r2SCAN gives Tl2CeO3 in C2/m, no. 12 a cell volume V of 448.3 Å³ and a number of atoms in the cell of 24.

PBEsol gives YZr2N3 in I4/mmm, no. 139 a cell volume V of 150.1 Å³ and a number of atoms in the cell of 12.

LDA gives wurtzite MgS in P63mc a volume of the unit cell of 89.34 Å³ and a number of atoms in the cell of 4.

PET-MAD-S 1.6 (machine-learned potential) gives CaLa2Zn in P4mm, no. 99 a volume of the conventional unit cell (4 atoms) of 126.9 Å³.

SCAN gives In in I4/mmm, no. 139 a cell volume V (2 atoms) of 52.24 Å³.

mBEEF gives Sc2RuIn in P4/mmm, no. 123 a conventional cell volume (4 atoms) of 77.47 Å³ and a volume per atom of 19.37 Å³.

PBE gives NbCr2Ta3C6 in P3, no. 143 a cell volume of 135.4 Å³, a number of formula units Z of 1 and a volume per atom of 11.28 Å³.

BEEF-vdW gives Mo2IrZn in P4/mmm a unit cell volume (Z = 1) of 60.21 Å³.